First-principles data

Formula  Space group  Functional  Remark  Result
tetragonal Rb₂SeBr₄  I4/mmm  r²SCAN+rVV10  -  conventional cell volume (14 atoms) 512.0 Å³; volume per atom 36.57 Å³
triclinic Sn₂Ge₂Te₇Se  P1  PET-MAD-S 1.6 (machine-learned potential)  -  volume of the conventional unit cell 428.8 Å³; number of formula units Z 1; volume per atom 35.73 Å³
monoclinic SbOF  P2₁/c  r²SCAN+D4  -  volume of the conventional unit cell (12 atoms) 193.6 Å³
tetragonal Cu₂ZnSnSe₄  I4̄2m  DFT-PBE  -  unit cell volume 382.8 Å³; number of formula units Z 2
rhombohedral Cs₂NaCoF₆  R3̄m  DFT-PBEsol  -  conventional cell volume (hexagonal axes, Z = 6) 1008 Å³
hexagonal Mg₆RuIn₂  P6̄2m  DFT-r2SCAN  -  volume of the unit cell (9 atoms) 187.7 Å³
monoclinic C₂H₄O₂SSe  Pc  HSE06+D3  -  unit cell volume (Z = 2) 238.7 Å³
alpha-Ce  Fm-3m  DFT-r2SCAN  -  unit cell volume 101.5 Å³; number of atoms in the cell 4; volume per atom 25.37 Å³
monoclinic ordered CsCdBr₀.₅Cl₂.₅  Cm  r²SCAN+rVV10  -  cell volume 582.1 Å³; number of atoms in the cell 20
hexagonal GaSn  P6̄m2  DFT-PBEsol  -  unit cell volume 45.31 Å³; number of atoms in the cell 2
monoclinic Zr₂Ti₂Ge₃Si₅  C2  PET-OMat-S (machine-learned potential)  -  unit-cell volume 389.3 Å³; number of formula units Z 2
Zn2PI  I-42d  DFT-r2SCAN  -  cell volume 410.9 Å³; number of atoms in the cell 16; volume per atom 25.68 Å³
CdZn2SeTe2  C222  HISS  -  cell volume 307.1 Å³; number of atoms in the cell 12; volume per atom 25.59 Å³
orthorhombic Ru₂AgCu₃  Amm2  r²SCAN+SOC  -  unit cell volume 160.6 Å³; number of atoms in the cell 12
tetragonal VAu₅As  P4/mmm  DFT-r2SCAN  not the ground state  unit cell volume (Z = 1) 129.6 Å³; volume per atom 18.51 Å³
rhombohedral MgSiO₃  R3m  rev-vdW-DF2  -  cell volume (hexagonal axes) 168.3 Å³; number of formula units Z 3
orthorhombic HfNiBi  Pmma  DFT-r2SCAN  -  unit cell volume (6 atoms) 134.0 Å³
CuAu-ordered Ga₂AsP  P4̄m2  DFT-r2SCAN  -  unit cell volume 86.76 Å³; number of formula units Z 1
orthorhombic Nb₂PtAu  Cmmm  OFR2  -  volume of the conventional unit cell 131.4 Å³; number of formula units Z 2
tetragonal TiCoGa₄Ge  P4/mmm  DFT-PBE  -  unit cell volume (7 atoms) 110.2 Å³
orthorhombic Y₉Zr₄Rh₄Sb₁₃  Imm2  DFT-PBEsol  -  cell volume (Z = 2) 1528 Å³; volume per atom 25.46 Å³
hexagonal LuRu₃B₂  P6/mmm  PET-OMat-S (machine-learned potential)  -  unit cell volume (6 atoms) 78.07 Å³
orthorhombic Y₅Al₂Te₂  Cmce  DFT-r2SCAN  -  conventional cell volume (36 atoms) 987.1 Å³
Sc2TiAlO6  P4/mmm  SevenNet-l3i5 (machine-learned potential)  -  unit cell volume 105.7 Å³; number of atoms in the cell 10; volume per atom 10.57 Å³
trigonal HfSiC₂  P3m1  DFT-PBE  -  volume of the conventional unit cell 106.2 Å³; number of atoms in the cell 8; volume per atom 13.27 Å³
orthorhombic MgSiN₂  -  DFT-PBEsol  -  unit cell volume 170.5 Å³; number of atoms in the cell 16
orthorhombic TaPt  Pmma  DFT-PBEsol  -  unit cell volume 63.78 Å³; number of formula units Z 2
tetragonal Ba₃In₂O₆  I4/mmm  PET-MAD-S 1.6 (machine-learned potential)  -  cell volume 382.8 Å³; number of atoms in the cell 22; volume per atom 17.40 Å³
tetragonal KAg₂As  I4₁/amd  HSE06+D3  -  unit cell volume (16 atoms) 491.5 Å³
rhombohedral Ra₃Cr₂WO₉  R3̄m  r²SCAN+U+rVV10  -  conventional cell volume (hexagonal axes, Z = 3) 645.3 Å³; volume per atom 14.34 Å³
cubic KPN₂  Fd3̄m  DFT-r2SCAN  -  unit cell volume 408.5 Å³; number of formula units Z 8
Hf2Ru  P4/mmm  DFT-r2SCAN  -  cell volume 111.5 Å³; number of atoms in the cell 6